Simulation summary

## PaOICl (R3m)
r2SCAN+rVV10 results
site-projected magnetic moment of Pa: 0.65 μB

## AlTa2W5 (Pm)
r²SCAN results
Al-site bond length averaged over the 8 nearest neighbours: 2.783 Å

## IrCoV2Ge2 (Pm)
r²SCAN results
C46: 13.0 GPa

## C14H9F3N4O (P-1)
r2SCAN+rVV10 results
mean atomic volume: 9.8 A^3/atom

## CoIr/ZrO2 interface
r²SCAN results
remark: a learned potential made the glass; this method failed a lab check: effective work function on HfO₂
WF_eff: 4.71 eV

## MnWP2O8 (P21/m)
r2SCAN+U shifted to the HSE06 gap results
long-wavelength refractive index: 1.84
optical dielectric constant: 3.39
index of refraction at 589 nm: 1.90
Δn(λ → ∞): 0.048
birefringence at 589 nm: 0.056
optical absorption edge at 1 μm⁻¹ (direct transitions only): 2.25 eV

## Ni2ErP2 (I4/mmm)
r2SCAN+rVV10 results
D_calc: 8.51 g/cc
signed distance to the hull of all other phases (positive above): -12 meV atom⁻¹
DOS at the Fermi level: 0.28 per eV per atom

## ZnBa3O4 (R-3c)
r²SCAN results
specific heat at constant volume at 298 K: 0.330 J/g·K